Within r2SCAN, the Ho-Mg-Ni compound Ho2MgNi2 (space group P4/mbm) is found to have a density of 8.00 g cm⁻³, a decomposition energy (negative if stable) of 8 meV/atom and an electronic DOS g(E_F) of 0.71 per eV per atom.

Within r2SCAN, the Mg-Cu-Sn compound MgCuSn (space group Pnma) is found to have a density of 6.05 g cm⁻³, a cohesive energy of the solid of 3.04 eV atom⁻¹ and an electronic DOS g(E_F) of 0.228 per eV per atom.

Within PBEsol, fluorite-type lutetium dihydride (space group Fm-3m) (+2.25% (001) biaxial strain) is found to have a density of 9.411 g cm⁻³, an average nearest-neighbor distance of 2.165 Å, a minimum first-shell coordination distance d_min of H of 2.165 Å, a largest H–ligand distance in the first coordination shell of 2.165 Å and a perpendicular strain ε_⊥ along the (001) normal of -1.973 %. In experiments on unstrained LuH2 (fluorite, Fm-3m), the density is 9.22 g/cm³.

Within r²SCAN+U, silver iron oxide (Ag2FeO3) (space group C2/m) is found to have a density of 6.78 g cm⁻³ and a decomposition energy (negative if stable) of 40 meV/atom.